According to WC, ZnTe (P6$_{4}$22) (-3.6% biaxial strain parallel to (11$\bar{2}$0)) has a hole effective mass (harmonic mean over directions) of 0.109 m_0, a strain energy per atom of 21.72 meV atom⁻¹ and an average in-plane stress (σ$_{xx}$ + σ$_{yy}$)/2 (tensile > 0) of -3.846 GPa. As measured, unstrained ZnTe (F-43m) has a hole mass of 0.65 m_e (298 K).